Simulation summary

Task: estimate the r²SCAN+DMFT at 600 K with a fixed double counting result for Mo2Si (molybdenum silicide) [I4/mcm, #140].
Answer: magnetic-ion character at the poorer band edge in DMFT, set to 0 if gapless or if a wide band determines the gap 0.00 % and electronic heat capacity coefficient by DMFT 5.52 mJ/(mol K²)

Task: estimate the r²SCAN+rVV10 result for Ca2ZnSb2 (calcium zinc antimonide) [Ibam, #72].
Answer: energy above hull (E_hull) 13 meV atom⁻¹, cohesive energy 3.28 eV per atom, density of states at the Fermi level 0.04 per eV per atom, Sommerfeld parameter γ from the bare DOS at EF 0.50 mJ/(mol K²), mass density 4.63 g/cc and formation energy with SOC -0.943 eV per atom

Task: estimate the r²SCAN result for intermetallic ZrNiPt6 [C2/m, #12].
Answer: energy above hull (E_hull) 87 meV atom⁻¹, cohesive energy 6.08 eV per atom, density of states at the Fermi level 0.84 per eV per atom, Sommerfeld parameter γ from the bare DOS at EF 15.84 mJ/(mol K²), mass density 17.77 g/cc and formation energy with SOC -0.510 eV per atom

Task: estimate the r²SCAN result for intermetallic Sc2RhAl [Fm-3m, #225].
Answer: energy above hull (E_hull) 85 meV atom⁻¹, cohesive energy 4.98 eV per atom, density of states at the Fermi level 0.51 per eV per atom, Sommerfeld parameter γ from the bare DOS at EF 4.80 mJ/(mol K²) and mass density 5.07 g/cc

Task: estimate the r²SCAN+rVV10 result for a-Al0.39Ba0.25Zr0.2Si0.16O1.55 (remark: a learned potential made the glass).
Answer: vibrational entropy at 300 K 2.29 k_B per atom and vibrational zero-point energy 78.1 meV atom⁻¹

Q: What does r²SCAN give for Sr2MgRuO6 [R-3]?
A: The energy above hull (E_hull) is 0.0 meV atom⁻¹, the cohesive energy is 5.24 eV per atom, the density of states at the Fermi level is 0.37 per eV per atom, the Sommerfeld parameter γ from the bare DOS at EF is 8.7 mJ/(mol K²) and the mass density is 5.44 g/cc.

Task: estimate the r²SCAN result for TiTaAl [P63/mmc].
Answer: vibrational contribution to the entropy at 50 K 5.1 J/(mol K), vibrational contribution to the entropy at 100 K 21.6 J/(mol K), vibrational contribution to the entropy at 200 K 55.5 J/(mol K), vibrational contribution to the entropy at 298 K 80.7 J/(mol K), vibrational contribution to the entropy at 600 K 130.2 J/(mol K) and vibrational contribution to the entropy at 1000 K 167.7 J/(mol K)

Q: What does r²SCAN give for Ba3Ge6O12N2 [P-3, #147]?
A: The vibrational contribution to the entropy at 50 K is 58 J/(mol K), the vibrational contribution to the entropy at 100 K is 166 J/(mol K), the vibrational contribution to the entropy at 200 K is 363 J/(mol K), the vibrational contribution to the entropy at 298 K is 520 J/(mol K), the vibrational contribution to the entropy at 600 K is 856 J/(mol K) and the vibrational contribution to the entropy at 1000 K is 1132 J/(mol K).

Task: estimate the r²SCAN+U result for SnV3O8 (tin vanadium oxide) [P1, #1].
Answer: vibrational contribution to the entropy at 50 K 6 J/(mol K), vibrational contribution to the entropy at 100 K 31 J/(mol K), vibrational contribution to the entropy at 200 K 108 J/(mol K), vibrational contribution to the entropy at 298 K 185 J/(mol K), vibrational contribution to the entropy at 600 K 360 J/(mol K) and vibrational contribution to the entropy at 1000 K 505 J/(mol K)

Q: What does PET-MAD, harmonic, on a structure that the potential relaxed and DFT didn't give for Zr3MoN6 [Cmc21]?
A: The upper-to-lower edge frequency ratio of the lowest phonon band gap (machine-learning potential, 1 if no gap) is 1.06, the zero-point energy from a machine-learned potential is 74.9 meV atom⁻¹ and the MLIP vibrational entropy S_vib at 298 K is 171 J/(mol K).

Q: What does r²SCAN give for intermetallic Ca3Mg2Zn2 [C2/m, #12]?
A: The energy above hull (E_hull) is 49 meV atom⁻¹, the cohesive energy is 1.95 eV per atom, the density of states at the Fermi level is 0.64 per eV per atom, the Sommerfeld parameter γ from the bare DOS at EF is 10.50 mJ/(mol K²) and the mass density is 2.63 g/cc.

Q: What does r²SCAN give for trigonal BaSi2 [P-3m1] (at 2 GPa)?
A: The S(298.15 K) is 92.43 J/(mol K).

Q: What does r²SCAN give for MnFe3Pd12 [P4/mmm]?
A: The energy above hull (E_hull) is 2 meV atom⁻¹, the cohesive energy is 4.36 eV per atom, the density of states at the Fermi level is 0.58 per eV per atom, the Sommerfeld parameter γ from the bare DOS at EF is 21.8 mJ/(mol K²) and the mass density is 10.74 g/cc.

Task: estimate the r²SCAN result for Al2PdIrFe2Ti2 [P-4m2, #115].
Answer: energy above hull (E_hull) 46 meV atom⁻¹, cohesive energy 5.29 eV per atom, density of states at the Fermi level 0.34 per eV per atom, Sommerfeld parameter γ from the bare DOS at EF 6.40 mJ/(mol K²), mass density 8.61 g/cc and formation energy with SOC -0.647 eV per atom

Q: What does PET-OMat, by thermodynamic integration give for TbCuGe (terbium copper germanide) [P63mc, #186]?
A: The melting temperature from a universal interatomic potential is 1676 K, the latent heat of fusion (universal MLIP) is 97.2 kJ/mol and the volume change on fusion calculated with a universal interatomic potential is 8.6 %.

Task: estimate the r²SCAN result for intermetallic Ta2FeNi [Amm2, #38].
Answer: energy above hull (E_hull) 124 meV atom⁻¹, cohesive energy 6.38 eV per atom, density of states at the Fermi level 0.33 per eV per atom, Sommerfeld parameter γ from the bare DOS at EF 3.12 mJ/(mol K²), mass density 13.92 g/cc and formation energy with SOC -0.083 eV per atom

Q: What does r²SCAN+rVV10 give for Ba3As2O [Pbam, #55]?
A: The vibrational contribution to the entropy at 50 K is 43.8 J/(mol K), the vibrational contribution to the entropy at 100 K is 108.6 J/(mol K), the vibrational contribution to the entropy at 200 K is 195.6 J/(mol K), the vibrational contribution to the entropy at 298 K is 252.0 J/(mol K), the vibrational contribution to the entropy at 600 K is 354.0 J/(mol K) and the vibrational contribution to the entropy at 1000 K is 430.2 J/(mol K).

Q: What does PBEsol+DMFT give for TaNbN (tantalum niobium nitride) [P4/nmm, #129]?
A: The electronic specific heat coefficient is 4.266 mJ/(mol K²).

Task: estimate the r²SCAN result for Ag2MnInS4 (silver manganese indium sulfide) [I-4, #82].
Answer: vibrational contribution to the entropy at 50 K 54.4 J/(mol K), vibrational contribution to the entropy at 100 K 120.8 J/(mol K), vibrational contribution to the entropy at 200 K 223.2 J/(mol K), vibrational contribution to the entropy at 298 K 295.2 J/(mol K), vibrational contribution to the entropy at 600 K 428.8 J/(mol K) and vibrational contribution to the entropy at 1000 K 529.6 J/(mol K)

Task: estimate the r²SCAN result for Zn7P10 (zinc phosphide) [Fdd2, #43].
Answer: Cv(50 K) 99 J/(mol K), Cv(100 K) 209 J/(mol K), Cv(200 K) 328 J/(mol K), Cv(298 K) 372 J/(mol K), Cv(600 K) 410 J/(mol K) and Cv(1000 K) 418 J/(mol K)

Task: estimate the PBEsol+DMFT result for a (11-20)-oriented ordered Hf0.5Ti0.5VN2 surface [R3m, #160] (d_slab = 4.5 Å).
Answer: electronic specific heat coefficient 7.076 mJ/(mol K²)

Q: What does r²SCAN+rVV10 give for a-In0.41Sn0.23Zn0.22W0.14O1.72 (remark: a learned potential made the glass)?
A: The vibrational entropy at 300 K is 2.62 k_B per atom and the vibrational zero-point energy is 64.8 meV atom⁻¹.

Task: estimate the r²SCAN result for Pd5Sb (palladium antimonide) [C2/m, #12].
Answer: energy above hull (E_hull) 0.0 meV atom⁻¹, cohesive energy 4.16 eV per atom, density of states at the Fermi level 0.47 per eV per atom, Sommerfeld parameter γ from the bare DOS at EF 6.66 mJ/(mol K²), mass density 11.38 g/cc and formation energy with SOC -0.309 eV per atom

Q: What does r²SCAN give for Ba3SbO6 [R-3, #148]?
A: The energy above hull (E_hull) is 78 meV atom⁻¹, the cohesive energy is 4.96 eV per atom, the density of states at the Fermi level is 0.49 per eV per atom, the Sommerfeld parameter γ from the bare DOS at EF is 11.7 mJ/(mol K²), the mass density is 5.96 g/cc and the formation energy with SOC is -2.390 eV per atom.